MoNbSb (space group No. 129) | DFT (r2SCAN) | unit cell volume: 121.1 Å³ | number of formula units Z: 2
LaIn2BO6 (space group R32) | PET-OMAD-S (machine-learned potential) | cell volume (hexagonal axes, Z = 3): 384.1 Å³
MgMnN₂ (space group No. 141) | DFT (r2SCAN) | cell volume V (16 atoms): 146.9 Å³ | volume per atom: 9.180 Å³
rock-salt cadmium monoxide | DFT (PBEsol) | unit-cell volume: 104.3 Å³ | number of formula units Z: 4